Simulation summary

r2SCAN with spin–orbit coupling run on CuSbF6 (Fm-3m), p-type transport (remark: The undoped crystal's own electrons and holes change the coefficient by 10 μV/K or more up to 10²¹ per cm³ at 300 K, up to 10²¹ at 600 K and up to 10²¹ at 900 K, and the second set's often at heavier doping and lower temperature too. Those values, of which some even have their sign reversed, hang on the overlap, and on giving electrons and holes the same relaxation time. r2SCAN can close a real gap. HSE06 gives these bands a gap of 0.42 eV) finished: thermoelectric power (TEP) at 300 K with doping of 1e+18 per cubic centimetre = -14 μV/K, thermoelectric power (TEP) at 300 K with doping of 1e+19 per cubic centimetre = -13 μV/K, thermoelectric power (TEP) at 300 K with doping of 1e+20 per cubic centimetre = -4 μV/K, thermoelectric power (TEP) at 300 K with doping of 1e+21 per cubic centimetre = 67 μV/K
HSE06 with spin–orbit coupling run on luzonite Cu3AsS4, p-type transport finished: thermoelectric power (TEP) at 300 K with doping of 1e+18 per cubic centimetre = 578 μV/K, thermoelectric power (TEP) at 300 K with doping of 1e+19 per cubic centimetre = 381 μV/K, thermoelectric power (TEP) at 300 K with doping of 1e+20 per cubic centimetre = 196 μV/K, thermoelectric power (TEP) at 300 K with doping of 1e+21 per cubic centimetre = 62 μV/K
HSE06 with spin–orbit coupling run on GeO2 (C2), holes (remark: The holes are so heavy that they may hop rather than move in bands, which the calculation assumes) finished: thermoelectric power (TEP) at 300 K with doping of 1e+18 per cubic centimetre = 724 μV/K, thermoelectric power (TEP) at 300 K with doping of 1e+19 per cubic centimetre = 525 μV/K, thermoelectric power (TEP) at 300 K with doping of 1e+20 per cubic centimetre = 330 μV/K, thermoelectric power (TEP) at 300 K with doping of 1e+21 per cubic centimetre = 156 μV/K
HSE06 with spin–orbit coupling run on Te2SO7 (Pmn2_1), electron transport finished: thermoelectric power (TEP) at 300 K with doping of 1e+18 per cubic centimetre = -588 μV/K, thermoelectric power (TEP) at 300 K with doping of 1e+19 per cubic centimetre = -391 μV/K, thermoelectric power (TEP) at 300 K with doping of 1e+20 per cubic centimetre = -209 μV/K, thermoelectric power (TEP) at 300 K with doping of 1e+21 per cubic centimetre = -85 μV/K
HSE06 with spin–orbit coupling run on GeSiS3 (P2_1/c), p-type transport finished: thermoelectric power (TEP) at 300 K with doping of 1e+18 per cubic centimetre = 643 μV/K, thermoelectric power (TEP) at 300 K with doping of 1e+19 per cubic centimetre = 445 μV/K, thermoelectric power (TEP) at 300 K with doping of 1e+20 per cubic centimetre = 250 μV/K, thermoelectric power (TEP) at 300 K with doping of 1e+21 per cubic centimetre = 89 μV/K
HSE run on DyAgTe2 (P-42_1m), electron transport finished: thermoelectric power (TEP) at 300 K with doping of 1e+18 per cubic centimetre = -469 μV/K, thermoelectric power (TEP) at 300 K with doping of 1e+19 per cubic centimetre = -278 μV/K, thermoelectric power (TEP) at 300 K with doping of 1e+20 per cubic centimetre = -130 μV/K, thermoelectric power (TEP) at 300 K with doping of 1e+21 per cubic centimetre = -49 μV/K
r2SCAN with spin–orbit coupling run on HgGeTe (P3m1), holes (remark: The undoped crystal's own electrons and holes change the coefficient by 10 μV/K or more up to 10²¹ per cm³ at 300 K, up to 10²¹ at 600 K and up to 10²¹ at 900 K, and the second set's often at heavier doping and lower temperature too. Those values, of which some even have their sign reversed, hang on the overlap, and on giving electrons and holes the same relaxation time. r2SCAN can close a real gap. HSE06 gives these bands no gap) finished: thermoelectric power (TEP) at 300 K with doping of 1e+18 per cubic centimetre = -6 μV/K, thermoelectric power (TEP) at 300 K with doping of 1e+19 per cubic centimetre = -6 μV/K, thermoelectric power (TEP) at 300 K with doping of 1e+20 per cubic centimetre = -6 μV/K, thermoelectric power (TEP) at 300 K with doping of 1e+21 per cubic centimetre = -5 μV/K
r2SCAN with spin–orbit coupling run on LaRh3Si2 (P6/mmm), p-type transport (remark: The undoped crystal's own electrons and holes change the coefficient by 10 μV/K or more up to 10²¹ per cm³ at 300 K, up to 10²¹ at 600 K and up to 10²¹ at 900 K, and the second set's often at heavier doping and lower temperature too. Those values, of which some even have their sign reversed, hang on the overlap, and on giving electrons and holes the same relaxation time) finished: thermoelectric power (TEP) at 300 K with doping of 1e+18 per cubic centimetre = 1 μV/K, thermoelectric power (TEP) at 300 K with doping of 1e+19 per cubic centimetre = 1 μV/K, thermoelectric power (TEP) at 300 K with doping of 1e+20 per cubic centimetre = 2 μV/K, thermoelectric power (TEP) at 300 K with doping of 1e+21 per cubic centimetre = 3 μV/K
r2SCAN with spin–orbit coupling run on Rb4OBr2 (I4/mmm), electron transport (remark: The undoped crystal's own electrons and holes change the coefficient by 10 μV/K or more up to 10¹⁸ per cm³ at 900 K, and the second set's often at heavier doping and lower temperature too. Those values hang on the gap, and on giving electrons and holes the same relaxation time. r2SCAN usually makes a gap too narrow. HSE06 gives these bands a gap of 1.70 eV) finished: thermoelectric power (TEP) at 300 K with doping of 1e+18 per cubic centimetre = -378 μV/K, thermoelectric power (TEP) at 300 K with doping of 1e+19 per cubic centimetre = -190 μV/K, thermoelectric power (TEP) at 300 K with doping of 1e+20 per cubic centimetre = -58 μV/K
HSE06 with spin–orbit coupling run on α-HgI2 (P4_2/nmc), electron transport finished: thermoelectric power (TEP) at 300 K with doping of 1e+18 per cubic centimetre = -298 μV/K, thermoelectric power (TEP) at 300 K with doping of 1e+19 per cubic centimetre = -125 μV/K, thermoelectric power (TEP) at 300 K with doping of 1e+20 per cubic centimetre = -34 μV/K
r2SCAN with spin–orbit coupling run on MgP2O6 (C2/c), p-type transport finished: thermoelectric power (TEP) at 300 K with doping of 1e+18 per cubic centimetre = 718 μV/K, thermoelectric power (TEP) at 300 K with doping of 1e+19 per cubic centimetre = 519 μV/K, thermoelectric power (TEP) at 300 K with doping of 1e+20 per cubic centimetre = 321 μV/K, thermoelectric power (TEP) at 300 K with doping of 1e+21 per cubic centimetre = 126 μV/K
HSE06 with spin–orbit coupling run on Ba2SrTe3 (P-3m1), p-type transport finished: thermoelectric power (TEP) at 300 K with doping of 1e+18 per cubic centimetre = 465 μV/K, thermoelectric power (TEP) at 300 K with doping of 1e+19 per cubic centimetre = 271 μV/K, thermoelectric power (TEP) at 300 K with doping of 1e+20 per cubic centimetre = 107 μV/K, thermoelectric power (TEP) at 300 K with doping of 1e+21 per cubic centimetre = 24 μV/K